Computed values

PET-OMAD-S (machine-learned potential) run on SrCaO2 in R-3m finished: entropy S at T = 298.15 K = 97.60 J/(mol K)
PBEsol+DMFT run on nickel trialuminide (NiAl3) in Pmmm, biaxial ε∥ = -2.4%, (010) plane finished: γel = 4.060 mJ/(mol K²)
r2SCAN meta-GGA run on CaAlO(BO3) in Ccc2 finished: vibrational entropy S_vib at T = 50 K = 5.6 J/(mol K), vibrational entropy S_vib at T = 100 K = 25.2 J/(mol K), vibrational entropy S_vib at T = 200 K = 69.3 J/(mol K), vibrational entropy S_vib at T = 298 K = 108.5 J/(mol K), vibrational entropy S_vib at T = 600 K = 200.2 J/(mol K), vibrational entropy S_vib at T = 1000 K = 280.0 J/(mol K)
r2SCAN meta-GGA run on TiRuRhAl in F-43m finished: CV,m at 50 K = 10.8 J/(mol K), CV,m at 100 K = 43.6 J/(mol K), CV,m at 200 K = 78.0 J/(mol K), CV,m at 298 K = 88.8 J/(mol K), CV,m at 600 K = 96.8 J/(mol K), CV,m at 1000 K = 98.8 J/(mol K)
r2SCAN meta-GGA run on Li4PaS5 in I4/m finished: distance to the convex hull = 102 meV per atom, E_coh = 4.23 eV per atom, density of states at the Fermi energy = 0.41 per eV per atom, bare Sommerfeld coefficient = 9.7 mJ/(mol K²), density = 3.73 g/cm3, E_form (SOC) = -1.487 eV per atom
r2SCAN meta-GGA run on Y3Au2Al7 in Cmmm finished: distance to the convex hull = 52 meV per atom, E_coh = 4.31 eV per atom, density of states at the Fermi energy = 0.44 per eV per atom, bare Sommerfeld coefficient = 12.6 mJ/(mol K²), density = 5.83 g/cm3, E_form (SOC) = -0.632 eV per atom
r2SCAN+U run on CeSBr3 in C2/m finished: distance to the convex hull = 165 meV per atom, density of states at the Fermi energy = 0.83 per eV per atom, bare Sommerfeld coefficient = 9.80 mJ/(mol K²), density = 4.41 g/cm3
r2SCAN meta-GGA run on SrCuNpSe4 in P21/m finished: distance to the convex hull = 21 meV per atom, E_coh = 4.32 eV per atom, density of states at the Fermi energy = 0.40 per eV per atom, bare Sommerfeld coefficient = 6.65 mJ/(mol K²), density = 6.77 g/cm3, E_form (SOC) = -1.421 eV per atom
PBEsol+DMFT run on MgVCo4Ga2 in P4/mmm finished: γel = 27.608 mJ/(mol K²)
PET-MAD, harmonic, on a structure that the potential relaxed and DFT didn't run on YAuF6 in P4/mnc finished: upper edge divided by lower edge of the lowest-frequency gap in the phonon spectrum computed with a machine-learning force field (1 without a gap) = 1.21, zero-point vibrational energy (ZPVE) from a machine-learning interatomic potential = 48.8 meV per atom, MLIP vibrational entropy S_vib at 298 K = 215.2 J/(mol K)
PBEsol+DMFT run on Co3PtN in Pm-3m, biaxial ε∥ = -2%, (001) plane finished: γel = 85.70 mJ/(mol K²)
r2SCAN meta-GGA run on Sr2Ni3ZnAs4 in P-4m2 finished: distance to the convex hull = 49 meV per atom, E_coh = 3.75 eV per atom, density of states at the Fermi energy = 0.36 per eV per atom, bare Sommerfeld coefficient = 8.5 mJ/(mol K²), density = 6.67 g/cm3
PBEsol+DMFT run on Mo3N in P-6m2 finished: γel = 13.640 mJ/(mol K²)
r2SCAN meta-GGA run on Ca2Ir4GaGe3 in P-4m2 finished: distance to the convex hull = 18 meV per atom, E_coh = 5.43 eV per atom, density of states at the Fermi energy = 0.39 per eV per atom, bare Sommerfeld coefficient = 9.1 mJ/(mol K²), density = 10.53 g/cm3, E_form (SOC) = -0.695 eV per atom
r2SCAN meta-GGA run on glassy W-Ni (33 at.% Ni, balance W) (remark: a learned potential made the glass; some cells are partly ordered) finished: vibrational entropy at 300 K = 4.26 k_B per atom, vibrational zero-point energy = 29.2 meV per atom
r2SCAN meta-GGA run on CrPd12Zn3 in P4/mmm finished: distance to the convex hull = 32 meV per atom, E_coh = 3.85 eV per atom, density of states at the Fermi energy = 1.03 per eV per atom, bare Sommerfeld coefficient = 38.7 mJ/(mol K²), density = 10.86 g/cm3
r2SCAN meta-GGA run on Hf2TiNi2Pd2As4 in Pm finished: distance to the convex hull = 13 meV per atom, E_coh = 5.02 eV per atom, density of states at the Fermi energy = 0.16 per eV per atom, bare Sommerfeld coefficient = 4.3 mJ/(mol K²), density = 9.46 g/cm3, E_form (SOC) = -0.796 eV per atom
r2SCAN meta-GGA run on ScZrFeSi2 in C2/m finished: distance to the convex hull = 23 meV per atom, E_coh = 5.49 eV per atom, density of states at the Fermi energy = 0.49 per eV per atom, bare Sommerfeld coefficient = 5.70 mJ/(mol K²), density = 5.01 g/cm3
r2SCAN meta-GGA run on Pd4AuAl in Cmmm finished: distance to the convex hull = 53 meV per atom, E_coh = 4.32 eV per atom, density of states at the Fermi energy = 0.35 per eV per atom, bare Sommerfeld coefficient = 4.86 mJ/(mol K²), density = 11.92 g/cm3, E_form (SOC) = -0.424 eV per atom
r2SCAN meta-GGA run on Ca3PaPu2N6 in C2/m finished: distance to the convex hull = 21 meV per atom, E_coh = 5.55 eV per atom, density of states at the Fermi energy = 0.36 per eV per atom, bare Sommerfeld coefficient = 10.3 mJ/(mol K²), density = 8.29 g/cm3, E_form (SOC) = -1.590 eV per atom
r2SCAN+U run on huntite-type neodymium ferroborate (NdFe3(BO3)4) finished: vibrational entropy S_vib at T = 50 K = 18 J/(mol K), vibrational entropy S_vib at T = 100 K = 68 J/(mol K), vibrational entropy S_vib at T = 200 K = 192 J/(mol K), vibrational entropy S_vib at T = 298 K = 304 J/(mol K), vibrational entropy S_vib at T = 600 K = 566 J/(mol K), vibrational entropy S_vib at T = 1000 K = 794 J/(mol K)
r2SCAN+U run on ZnMnO(PO4) in C2/c finished: vibrational entropy S_vib at T = 50 K = 12.0 J/(mol K), vibrational entropy S_vib at T = 100 K = 40.0 J/(mol K), vibrational entropy S_vib at T = 200 K = 97.6 J/(mol K), vibrational entropy S_vib at T = 298 K = 147.2 J/(mol K), vibrational entropy S_vib at T = 600 K = 257.6 J/(mol K), vibrational entropy S_vib at T = 1000 K = 352.0 J/(mol K)
r2SCAN meta-GGA run on ScZn12 in I4/mmm finished: vibrational entropy S_vib at T = 50 K = 58 J/(mol K), vibrational entropy S_vib at T = 100 K = 179 J/(mol K), vibrational entropy S_vib at T = 200 K = 365 J/(mol K), vibrational entropy S_vib at T = 298 K = 486 J/(mol K), vibrational entropy S_vib at T = 600 K = 707 J/(mol K), vibrational entropy S_vib at T = 1000 K = 872 J/(mol K)
GGA-PBEsol run on TiSi2C3 in Pmm2 finished: lowest q = 0 optical phonon frequency ν_opt (minus sign if imaginary) = 126.8 cm-1, mean linear thermal expansivity at 300 K = 2.102 ppm/°C, heat-capacity-weighted average of the mode Grüneisen parameters at 300 K = 0.547, Cp at 300 K = 92.82 J/(mol K), entropy S at T = 298.15 K = 71.46 J/(mol K)